Calculated properties

When cubic CaSiO3 perovskite (Pm-3m) is calculated with SCAN, the unit cell volume (5 atoms) is 45.50 Å³ and the volume per atom is 9.100 Å³. When In3Ga2AlN6 (indium gallium aluminum nitride) (Cm) is calculated with GGA-PBE, the unit cell volume (Z = 2) is 326.1 Å³. When Ba2BiTaS6 (Fm-3m) is calculated with GGA-PBEsol, the unit cell volume is 1041 Å³, the number of formula units Z is 4 and the volume per atom is 26.03 Å³. We ran GGA-PBEsol on Sc2InGaN4 (scandium indium gallium nitride) (Pmm2) and found that its unit cell volume is 89.28 Å³ and its number of formula units Z is 1. When BC7 (P63/mmc) is calculated with r²SCAN+D4, the unit cell volume is 139.8 Å³ and the number of atoms in the cell is 16. We ran optB86b-vdW on PdPtHfS6 (palladium platinum hafnium sulfide) (P312) and found that its unit cell volume (9 atoms) is 186.5 Å³. When Bi2O3(SeO4) (P1) is calculated with r²SCAN, the unit cell volume is 582.8 Å³ and the number of atoms in the cell is 40. When Si2SSe3 (C2) is calculated with GGA-PBEsol, the unit cell volume is 589.0 Å³ and the number of formula units Z is 4.